Computed values

With SevenNet-l3i5 (machine-learned potential), we obtain for ScGaP2O8 (space group P-4) a unit-cell volume of 216.2 Å³ and a number of formula units Z of 1.

Calculations on Al12 Ta1 W3 (space group Immm) with PET-OMAD-S (machine-learned potential) yield a unit-cell volume (32 atoms) of 480.3 Å³.

Calculations on Rb2K3AgO2Te (space group Pmm2) with SCAN+rVV10 yield a unit-cell volume of 278.4 Å³, a number of formula units Z of 1 and a volume per atom of 30.94 Å³.

With DFT (LDA), we obtain for Al1 In1 N3 Sc1 (space group P21) a unit-cell volume (12 atoms) of 154.1 Å³ and a volume per atom of 12.85 Å³.

Calculations on Cu1 Mn2 O6 Sr1 (space group C2/m) with DFT-r2SCAN yield a unit-cell volume (Z = 2) of 257.4 Å³.

Calculations on Fe1 Ni2 Rh1 (space group Fm-3m) with DFT (LDA) (remark: doubtful: a missing or small moment may come from starting with too little spin, or none) yield a unit-cell volume of 174.8 Å³ and a number of atoms in the cell of 16.

Calculations on Bi1 Ga6 O14 P1 (space group R3m) with GFN1-xTB (tight binding) yield a unit-cell volume (hexagonal axes, 66 atoms) of 824.8 Å³ and a volume per atom of 12.50 Å³.

With DFT-r2SCAN, we obtain for Ni2 Rh1 Te2 (space group P21/m) a unit-cell volume (Z = 2) of 183.9 Å³.

With r2SCAN+rVV10, we obtain for Ge3 N3 S3 Sb1 (space group P63) a unit-cell volume of 375.4 Å³, a number of formula units Z of 2 and a volume per atom of 18.77 Å³.

With DFT-PBE, we obtain for Ga1 Nb1 O8 Rb8 (space group C2/m) a unit-cell volume (Z = 2) of 853.8 Å³.

With DFT-r2SCAN, we obtain for Mg1 Te2 Zn1 (space group P-4m2) a unit-cell volume of 124.4 Å³ and a number of formula units Z of 1.

With r2SCAN+rVV10, we obtain for Au2 Ba1 O28 S8 (space group I422) a unit-cell volume (Z = 2) of 1221 Å³.

With DFT-r2SCAN, we obtain for SmRhBi (space group Pnma) a unit-cell volume (Z = 4) of 277.7 Å³ and a volume per atom of 23.14 Å³.

With DFT-r2SCAN, we obtain for Cd1 Ta1 Ti1 W3 (space group P4/nmm) a unit-cell volume of 205.3 Å³ and a number of formula units Z of 2.

With DFT-r2SCAN, we obtain for 2H-BaNiO3 (space group P63/mmc) a unit-cell volume of 132.1 Å³, a number of atoms in the cell of 10 and a volume per atom of 13.21 Å³.

Calculations on Ge3Sn2C3 (space group P-6m2) with r2SCAN+rVV10 yield a unit-cell volume (Z = 1) of 169.9 Å³ and a volume per atom of 21.24 Å³.

Calculations on ScAlBi2 (space group R3m) with PET-OMat-S (machine-learned potential) yield a unit-cell volume (hexagonal axes) of 432.4 Å³, a number of atoms in the cell of 12 and a volume per atom of 36.04 Å³.

Calculations on C16H16BrNO4 (space group Cc) with r2SCAN+rVV10 yield a unit-cell volume of 1534 Å³, a number of atoms in the cell of 152 and a volume per atom of 10.09 Å³.

Calculations on Si1 V2 (space group I4/mmm) with r2SCAN-L yield a unit-cell volume of 77.72 Å³, a number of formula units Z of 2 and a volume per atom of 12.95 Å³.

Calculations on Cu2 Se4 Si1 Sr1 (space group I222) with r2SCANh yield a unit-cell volume (Z = 2) of 377.3 Å³.

With DFT-r2SCAN, we obtain for B2 Co3 (space group P63/mmc) a unit-cell volume of 86.50 Å³ and a number of formula units Z of 2.

Calculations on C3 Nb2 V1 (space group P-3m1) with PET-OMAD-S (machine-learned potential) yield a unit-cell volume (Z = 1) of 61.59 Å³ and a volume per atom of 10.26 Å³.

Calculations on Se5 Ta2 (space group Cmmm) with DFT-PBE yield a unit-cell volume (14 atoms) of 401.9 Å³ and a volume per atom of 28.71 Å³.

Calculations on Ge2 Re1 Zn2 (space group Fmmm) with DFT-r2SCAN yield a unit-cell volume (20 atoms) of 378.2 Å³.